Computed values

Compound	Symmetry	Case	Method	Remark	Surface electron affinity [eV]
CuP2 (0 0 1)	No. 14	CuP termination above P, from the bulk band edges	r2SCAN meta-GGA	-	4.09
RhAsS (0 0 1)	No. 198	t_film = 8.6 Å	r²SCAN+D3(BJ)	-	4.86
In3Ga2As5 (1 0 0)	No. 5	t_film = 14.0 Å	DFT-LDA	-	3.81
SrSeO3	P21/m	(001) surface, 12.5 Å film	r2SCAN meta-GGA	-	1.68
Co3Cr4(PO4)6	P-1	(010) surface, ending in O (out of CrO3) over CrO2 (out of CrO3) and P, from the bulk band edges	r²SCAN+U	-	4.15
Ag2SnTeS2 (0 1 0)	No. 36	2 Ag termination above 2 S, from the bulk band edges	HSE06 hybrid DFT	-	4.78
Cs2MgCl4 (1 0 0)	No. 62	Cs termination above half a layer of Cl and Cs, from the bulk band edges	r²SCAN+rVV10	-	0.50
HfNb3O6 (21-34)	No. 148	HfNb3O6 termination above HfNb3O6, from the bulk band edges	r2SCAN meta-GGA	-	2.83
MgCdTe2 (0 0 1)	No. 38	half a layer of Mg termination above Te, from the bulk band edges	r²SCAN+rVV10	-	4.30
BaCa3Se4 (1 1 0)	No. 123	t_film = 15.3 Å	rev-vdW-DF2	-	2.53
AlWO4 (1 0 0)	No. 65	O termination above AlWO2, from the bulk band edges	r²SCAN+U	-	5.74
Fr2RbLuF6 (1 1 0)	No. 225	t_film = 10.2 Å	HISS	-	1.56
Zn3MnSe4	I-42m	(001) surface, ending in half a plane of Zn over 2 Se, from the bulk band edges	r2SCAN meta-GGA	-	3.71
YCo(CN)6 (11-20)	No. 194	2 C termination above 2 N and YCoC2N2, from the bulk band edges	HSE06 hybrid DFT	-	1.49
HgCdTe2	P3m1	(11-20) surface, ending in HgCdTe2 over HgCdTe2, from the bulk band edges	HSE06 hybrid DFT	-	4.77
BaCaAg2As2 (0001)	No. 164	half a layer of Ba termination above As, from the bulk band edges	HSE06 hybrid DFT	The ionisation energy lies outside the usual range, so it may be wrong	0.62